Simulation summary

[r²SCAN] YRh3SiB [P-6m2]: width of hyperbolic range = 0.00 eV, mean interband ε2 from 800 to 2500 nm = 30
[r²SCAN] YInSn2 [P4/mmm]: width of hyperbolic range = 0.00 eV, mean interband ε2 from 800 to 2500 nm = 50
[r²SCAN] Hf2W3Si4 [P21/c]: width of hyperbolic range = 0.00 eV, mean interband ε2 from 800 to 2500 nm = 47
[r²SCAN] C14 TiCr2 [P63/mmc]: width of hyperbolic range = 0.00 eV, mean interband ε2 from 800 to 2500 nm = 56
[r²SCAN] intermetallic Sr3Pd2Ga4 [C2/m]: width of hyperbolic range = 0.00 eV, mean interband ε2 from 800 to 2500 nm = 32
[r²SCAN] intermetallic SrPd6Sn4 [P-6m2]: width of hyperbolic range = 0.00 eV, mean interband ε2 from 800 to 2500 nm = 44
[r²SCAN] intermetallic La3Cu4Ga4 [Immm]: width of hyperbolic range = 0.00 eV, mean interband ε2 from 800 to 2500 nm = 40
[r²SCAN] LaPd2Si2 (lanthanum palladium silicide) [I4/mmm]: width of hyperbolic range = 0.00 eV, mean interband ε2 from 800 to 2500 nm = 26
[r²SCAN] intermetallic VRh6Pd [P4/mmm]: width of hyperbolic range = 0.00 eV, mean interband ε2 from 800 to 2500 nm = 92
[r²SCAN] Rb4Hg2O (rubidium mercury oxide) [C2/m]: width of hyperbolic range = 0.54 eV, mean interband ε2 from 800 to 2500 nm = 7.9
[r²SCAN] intermetallic La4Ni2Ag3 [P2/m]: width of hyperbolic range = 0.00 eV, mean interband ε2 from 800 to 2500 nm = 36
[r²SCAN] Zr4AsN2S [P-6m2]: width of hyperbolic range = 0.00 eV, mean interband ε2 from 800 to 2500 nm = 24
[r²SCAN] intermetallic BaPd6In6 [Immm]: width of hyperbolic range = 0.00 eV, mean interband ε2 from 800 to 2500 nm = 42
[r²SCAN] Sc3Cu2Zn9 [Immm]: width of hyperbolic range = 0.00 eV, mean interband ε2 from 800 to 2500 nm = 44
[r²SCAN] Nb5Si (niobium silicide) [Cmmm]: width of hyperbolic range = 0.00 eV, mean interband ε2 from 800 to 2500 nm = 62
[r²SCAN] Ba2Au3Ga4Sn [P-4m2]: width of hyperbolic range = 0.00 eV, mean interband ε2 from 800 to 2500 nm = 38
[r²SCAN] intermetallic Y2MgPt4Ga3 [P-4m2]: width of hyperbolic range = 0.00 eV, mean interband ε2 from 800 to 2500 nm = 43
[r²SCAN] Mg4Ni [Ibam]: width of hyperbolic range = 0.00 eV, mean interband ε2 from 800 to 2500 nm = 49
[r²SCAN] BaPt2Si (barium platinum silicide) [Pnma]: width of hyperbolic range = 0.00 eV, mean interband ε2 from 800 to 2500 nm = 26